Calculated properties

With GGA-PBEsol, we obtain for NaClF2 (R-3m) a conventional cell volume (hexagonal axes) of 205.5 Å³ and a number of formula units Z of 3.

Calculations on Mg₃SbAs (I2₁2₁2₁, no. 24) with r2SCAN+rVV10 yield a conventional cell volume (20 atoms) of 527.6 Å³.